Calculated properties

When Ag1 Ba4 Cu1 O6 [Cmcm] (calculated at 600 K) is calculated with DFT-r2SCAN, the lattice thermal conductivity within one 100 nm grain (a) is 1.6 W/(m K), the lattice thermal conductivity within one 100 nm grain (b) is 1.4 W/(m K) and the lattice thermal conductivity within one 100 nm grain (c) is 1.4 W/(m K).
When Fr2Ag2ZrSe4 [C222] (at 300 K) is calculated with r2SCAN+rVV10, the lattice thermal conductivity within one 100 nm grain (a) is 0.62 W/(m K), the lattice thermal conductivity within one 100 nm grain (b) is 0.41 W/(m K) and the lattice thermal conductivity within one 100 nm grain (c) is 0.66 W/(m K).
We ran r2SCAN+U on BaFe(SeO4)2 [P-1] (at 600 K) and found that its lattice thermal conductivity within one 100 nm grain (a) is 1.3 W/(m K), its lattice thermal conductivity within one 100 nm grain (b) is 1.3 W/(m K) and its lattice thermal conductivity within one 100 nm grain (c) is 0.93 W/(m K).
We ran DFT-r2SCAN on Mg1 O3 Se1 [Pnma] (calculated at 600 K) and found that its lattice thermal conductivity within one 100 nm grain (a) is 2.6 W/(m K), its lattice thermal conductivity within one 100 nm grain (b) is 2.9 W/(m K) and its lattice thermal conductivity within one 100 nm grain (c) is 2.7 W/(m K).
We ran DFT-r2SCAN on Ag1 O6 Se2 Sr1 [C2/c] (calculated at 300 K) and found that its lattice thermal conductivity within one 100 nm grain (a) is 1.2 W/(m K), its lattice thermal conductivity within one 100 nm grain (b) is 2.3 W/(m K) and its lattice thermal conductivity within one 100 nm grain (c) is 1.9 W/(m K).
When Mn1 O4 Ta1 [C2/m] (calculated at 300 K) is calculated with r2SCAN+U, the lattice thermal conductivity within one 100 nm grain (a) is 3.1 W/(m K), the lattice thermal conductivity within one 100 nm grain (b) is 6.5 W/(m K) and the lattice thermal conductivity within one 100 nm grain (c) is 4.4 W/(m K).